DFT results

Compound	Method	Remark	Result
P4/mbm Hf3Si2(100) on Fd-3m La2Zr2O7(110)	r2SCAN+rVV10	this method failed a lab check: work of separation	work per unit area to separate the interface into two free surfaces 1.41 J/m²
monoclinic AlGa3N4(010) [wurtzite (11-20)]/cubic ZnS(110) interface, fit 2	r2SCAN+rVV10	-	work per unit area to separate the interface into two free surfaces 0.769 J/m²; shortest distance across the interface 1.99 angstrom; dipole potential step across the interface -0.733 eV
orthorhombic Pd2B(101)/hexagonal InN(10-10) interface	r2SCAN+rVV10	this method failed a lab check: work of separation	work per unit area to separate the interface into two free surfaces 2.28 J/m²
cubic NdB6(111)/bcc Mo(111) interface	r2SCAN+rVV10	-	work per unit area to separate the interface into two free surfaces 2.98 J/m²; shortest distance across the interface 2.04 angstrom; contact potential difference Φ(NdB6) − Φ(Mo) 0.0480 eV
RuAl(110) on TiO2(110) (brookite structure)	r2SCAN+rVV10	this method failed its lab check	reversible work per unit area to separate the interface into two free surfaces 1.22 J/m²; work of adhesion (capped at twice the metal surface energy) 1.22 J/m²; Young's contact angle 123 °
hexagonal AuSn(10-11)/tetragonal ZnP2(001) interface	r2SCAN+rVV10	this method failed a lab check: work of separation	work per unit area to separate the interface into two free surfaces 0.887 J/m²
L12 HfIr3(100)/β′-NbRu(101) interface	r2SCAN+rVV10	-	work per unit area to separate the interface into two free surfaces 5.65 J/m²; shortest distance across the interface 2.44 angstrom; contact potential difference Φ(HfIr3) − Φ(NbRu) 0.657 eV
rhombohedral TlBiS2(0001)/hexagonal WS2(0001) interface	r2SCAN+rVV10	-	work per unit area to separate the interface into two free surfaces 0.21 J/m²; shortest distance across the interface 3.32 angstrom; dipole potential step across the interface -0.18 eV
cubic TiN(100)/tetragonal WSi2(001) interface	r2SCAN+rVV10	-	work per unit area to separate the interface into two free surfaces 1.62 J/m²; shortest distance across the interface 1.83 angstrom; contact potential difference Φ(TiN) − Φ(WSi2) -1.80 eV
β-W(110)/β-SiB3(010) interface	r2SCAN+rVV10	this method failed a lab check: work of separation	work per unit area to separate the interface into two free surfaces 4.76 J/m²
Pm-3m Ca3BiN(110) on P63mc CdSe(11-20)	r2SCAN+rVV10	-	work per unit area to separate the interface into two free surfaces 0.885 J/m²; shortest distance across the interface 2.17 angstrom; dipole potential step across the interface -2.23 eV
P63mc MoN(10-10) on I4/mmm NbPd3(001)	r2SCAN+rVV10	-	work per unit area to separate the interface into two free surfaces 4.64 J/m²; shortest distance across the interface 1.97 angstrom
AlB2-type YSi2(10-11)/C49 ZrSi2(010) interface	r2SCAN+rVV10	-	work per unit area to separate the interface into two free surfaces 2.24 J/m²; shortest distance across the interface 2.34 angstrom; contact potential difference Φ(YSi2) − Φ(ZrSi2) -0.16 eV
Cr(110)/YOF(0001) stack	r2SCAN+rVV10	this method failed a lab check: a work of adhesion's change between two substrates	reversible work per unit area to separate the interface into two free surfaces 0.650 J/m²; work of adhesion (capped at twice the metal surface energy) 0.655 J/m²; Young's contact angle 142 °
P4/mcc NbTe4(100) on C2/m Ga2O3(100)	r2SCAN+rVV10	this method failed a lab check: work of separation	work per unit area to separate the interface into two free surfaces 0.34 J/m²
zircon-type HfSiO4(101)/cubic InSb(110) interface	r2SCAN+rVV10	-	work per unit area to separate the interface into two free surfaces 0.47 J/m²; shortest distance across the interface 2.38 angstrom; dipole potential step across the interface -0.52 eV
orthorhombic Sb2Se3(100)/hexagonal Si3N4(10-10) interface	r2SCAN+rVV10	-	work per unit area to separate the interface into two free surfaces 0.74 J/m²; shortest distance across the interface 2.06 angstrom; dipole potential step across the interface -1.25 eV
cubic TbHg(100)/rock-salt MgO(100) interface	r2SCAN+rVV10	this method failed a lab check: work of separation	work per unit area to separate the interface into two free surfaces 0.781 J/m²
cubic Li2Se(110)/zinc-blende AlSb(110) interface	r2SCAN+rVV10	-	work per unit area to separate the interface into two free surfaces 1.03 J/m²; shortest distance across the interface 2.53 angstrom; dipole potential step across the interface -1.40 eV
bcc Li(110)/hexagonal YGa2(10-11) interface	r2SCAN+rVV10	-	work per unit area to separate the interface into two free surfaces 1.55 J/m²; shortest distance across the interface 2.59 angstrom; contact potential difference Φ(Li) − Φ(YGa2) -0.893 eV
fcc Au(100)/cubic CsPbCl3(100) interface	r2SCAN+rVV10	this method failed a lab check: work of separation	work per unit area to separate the interface into two free surfaces 0.587 J/m²
fcc Al(111)/orthorhombic Cs2S3(010) interface, fit 4	r2SCAN+rVV10	this method failed a lab check: work of separation	work per unit area to separate the interface into two free surfaces 0.355 J/m²
rhombohedral AgScO2(01-12)/cubic Ge(100) interface	r2SCAN+rVV10	-	work per unit area to separate the interface into two free surfaces 1.08 J/m²; shortest distance across the interface 1.88 angstrom; dipole potential step across the interface -0.60 eV
TiSi2(010) [Cmcm]/rutile IrO2(110) interface, fit 2	r2SCAN+rVV10	-	work per unit area to separate the interface into two free surfaces 3.62 J/m²; shortest distance across the interface 1.79 angstrom; contact potential difference Φ(TiSi2) − Φ(IrO2) -2.01 eV